First-principles data

[r²SCAN] Ir3Zr on amorphous Al2O3 (remark: a learned potential made the glass; this method failed a lab check: effective work function on HfO₂): effective work function = 4.344 eV